Simulation summary

## Zr4AlGe [P4/mcc]
DFT-r2SCAN results
electrons per atom (filled shells, Zr 4d): 3.1
band centre from the Fermi level (filled shells, Zr 4d): -1.19 eV
electrons per atom (filled shells, Al 3p): 2.4
band centre from the Fermi level (filled shells, Al 3p): -1.95 eV
electrons per atom (filled shells, Ge 4s): 1.3
band centre from the Fermi level (filled shells, Ge 4s): -8.78 eV

## CrMn₃MgO₈ [C2/m]
r2SCAN+U results
electrons per atom (filled shells, Mn 3d): 4.8
band centre from the valence band top (filled shells, Mn 3d): -5.08 eV
electrons per atom (filled shells, Cr 3d): 4.1
band centre from the valence band top (filled shells, Cr 3d): -3.72 eV
electrons per atom (filled shells, O 2p): 5.0
band centre from the valence band top (filled shells, O 2p): -4.57 eV

## Rh₄MnSr₂Ge₃ [P4̄m2]
DFT-r2SCAN results
electrons per atom (filled shells, Mn 3d): 5.5
band centre from the Fermi level (filled shells, Mn 3d): -3.06 eV
electrons per atom (filled shells, Rh 4d): 8.5
band centre from the Fermi level (filled shells, Rh 4d): -2.69 eV
electrons per atom (filled shells, Ge 4s): 1.5
band centre from the Fermi level (filled shells, Ge 4s): -9.18 eV

## CrIn₄Br₇ [C2/m]
r2SCAN+U+rVV10 results
electrons per atom (filled shells, In 5s): 1.8
band centre from the Fermi level (filled shells, In 5s): -3.35 eV
electrons per atom (filled shells, In 5p): 1.0
electrons per atom (filled shells, Cr 3d): 4.6
band centre from the Fermi level (filled shells, Cr 3d): -3.19 eV
electrons per atom (filled shells, Br 4p): 5.3

## MoNb₂TaTi [P2₁/m]
DFT-r2SCAN results
electrons per atom (filled shells, Ti 3d): 2.8
band centre from the Fermi level (filled shells, Ti 3d): -1.36 eV
electrons per atom (filled shells, Ta 5d): 3.9
band centre from the Fermi level (filled shells, Ta 5d): -1.90 eV
electrons per atom (filled shells, Nb 4d): 4.3
band centre from the Fermi level (filled shells, Nb 4d): -1.83 eV

## AlPt₅Sc₄ [P4/mmm]
DFT-r2SCAN results
electrons per atom (filled shells, Sc 3d): 1.8
band centre from the Fermi level (filled shells, Sc 3d): -3.12 eV
electrons per atom (filled shells, Pt 5d): 9.0
band centre from the Fermi level (filled shells, Pt 5d): -3.89 eV
electrons per atom (filled shells, Al 3p): 2.3
band centre from the Fermi level (filled shells, Al 3p): -4.72 eV

## Fe₂Ca₃Ge₃O₁₂ garnet
r2SCAN+U results
electrons per atom (filled shells, O 2p): 5.2
band centre from the valence band top (filled shells, O 2p): -2.30 eV

## TiSrF₅ [P2₁/c]
r2SCAN+U results
electrons per atom (filled shells, Ti 3d): 1.9
band centre from the valence band top (filled shells, Ti 3d): -3.68 eV
electrons per atom (filled shells, F 2p): 5.7
band centre from the valence band top (filled shells, F 2p): -5.69 eV